Task: estimate the r2SCAN+rVV10 with HSE06 band edges result for the P-4m2 CdZnTe2(112) [zincblende (110)]/I41/amd ZrSiO4(110) interface.
Answer: valence band offset of CdZnTe2 with respect to ZrSiO4 3.87 eV and conduction band offset of CdZnTe2 with respect to ZrSiO4 -1.09 eV

Q: What does r2SCAN+rVV10 with HSE06 band edges give for Pmn21 Cu2MgSiSe4(110) on Pnma CaH2(100)?
A: The valence band offset of Cu2MgSiSe4 with respect to CaH2 is 0.659 eV and the conduction band offset of Cu2MgSiSe4 with respect to CaH2 is -1.35 eV.

Q: What does r²SCAN give for Ti3Fe2Be (space group P4/mmm)?
A: The formation energy is -0.21 eV atom⁻¹.

Task: estimate the r²SCAN result for Ag1 F6 Pd2 (space group #136).
Answer: formation energy -1.38 eV atom⁻¹

Q: What does PET-OMat-S (machine-learned potential) give for Ba2 O6 Sc1 Ta1 (space group #123) (-1.5% strain applied along the [001] axis)?
A: The energy relative to the unstrained structure is 2.032 meV/atom and the σ (uniaxial, tension positive) is -3.080 GPa.

Q: What does r²SCAN give for CaY2Mg6 (space group P6/mmm)?
A: The plasma frequency is 4.00 eV, the Fermi velocity vF (rms) is 4.51 ×10⁵ m/s, the λ × ρ0 is 15.5 ×10⁻¹⁶ Ω m², the lowest Drude plasma frequency is 3.56 eV, the highest plasma frequency ωp in any direction is 4.76 eV and the resistivity–mean free path product along the best axis is 10.6 ×10⁻¹⁶ Ω m².

Q: What does r²SCAN give for Be1 O3 Si1 (space group #72)?
A: The E above hull is 28 meV/atom, the atomisation energy per atom is 6.38 eV atom⁻¹ and the ρ is 2.69 g cm⁻³.

Task: estimate the r2SCAN+rVV10 result for Hf1 Pu3 Te8 Tl3 (space group #166).
Answer: E above hull 22 meV/atom, atomisation energy per atom 4.00 eV atom⁻¹, ρ 7.71 g cm⁻³ and energy of formation including the spin-orbit interaction -0.960 eV atom⁻¹

Task: estimate the r2SCAN+U+rVV10 result for F12 Ni1 V2 (space group #2).
Answer: net moment μ_net of the free-standing layer 2 μB per formula unit, layer thickness between outermost atomic planes 7.00 Å, strain ε of the layer when freed from the bulk 0.0 %, basal spacing of the crystal 8.05 Å and closest interlayer contact distance 2.80 Å

Task: estimate the r2SCAN+rVV10 with HSE06 band edges result for hydrogen in an interstitial position in Ag2 S1 Sn1 Te2 (space group #36) (remark: further charges may be stable).
Answer: (+1/-1) CTL above the VBM 0.42 eV and (+1/-1) CTL below the CBM 0.17 eV

Q: What does r2SCAN+rVV10 give for ordered KBa0.5Ca0.5Cl3 (space group #14)?
A: The shortest Ca–Cl distance is 2.71 Å, the shortest Ba–Cl distance is 3.02 Å and the shortest K–Cl distance is 3.10 Å.

Q: What does HSE06 give for the silicon–boron complex (Si(Hf)–B(Si)) in HfSiO4 (hafnium orthosilicate) (space group #141) (remark: the host may rearrange around B_Si–Si_Hf(+2); shallow levels aren't counted)?
A: The max. stable charge state is 2 e.